SnK2F6 (Fm-3m) was studied in r²SCAN, where its volume of the unit cell (36 atoms) equals 592.8 Å³ and its volume per atom equals 16.47 Å³. Cu3Sc3GeSi2 (P-62m) was studied in r²SCAN, where its volume of the unit cell (9 atoms) equals 141.2 Å³. Within MACE-MPA-0 (machine-learned potential), D019 Ir3W (P63/mmc) is found to have a conventional cell volume of 117.3 Å³ and a number of formula units Z of 2. Within PET-MAD-S 1.6 (machine-learned potential), GaAuTe2 (I-42d) is found to have a volume of the unit cell (16 atoms) of 480.7 Å³ and a volume per atom of 30.05 Å³. Within r2SCAN+rVV10, Bi2MgBaRb2 (Pmc21) is found to have a unit-cell volume (Z = 2) of 468.4 Å³. Within r²SCAN, Ba2O2F2 (C2/m) is found to have a cell volume of 216.4 Å³ and a number of atoms in the cell of 12. Within PBE+D3, CsCl-type RhHo is found to have a unit cell volume of 38.18 Å³, a number of atoms in the cell of 2 and a volume per atom of 19.09 Å³. Within PBEsol, MgSiO3 (R32) is found to have a volume of the unit cell (hexagonal axes, Z = 6) of 261.5 Å³. C6H4F4Br2P2 (P-1) was studied in HSE06+D3, where its cell volume (18 atoms) equals 293.8 Å³ and its volume per atom equals 16.32 Å³. Within r²SCAN, Sc8KSe6S6 (P-3m1) is found to have a unit cell volume of 554.8 Å³ and a number of formula units Z of 1. Au2AgK2 (Cmce) was studied in r2SCAN+rVV10, where its volume of the conventional unit cell (20 atoms) equals 538.8 Å³. Within MS0, RbCsBr2I4 (R-3m) is found to have a volume of the unit cell (hexagonal axes) of 1107 Å³ and a number of formula units Z of 3.